Simulation summary

[r2SCAN] Pt4ScSi2Zr (No. 38): unscreened plasma energy of free electrons = 3.30 eV, least unscreened plasma energy over polarisations = 2.30 eV, lowest plasmon = 18.24 eV, sunlight absorbed by an opaque piece = 50 %, daylight through a 10 nm film = 18 %, width of hyperbolic range = 0.00 eV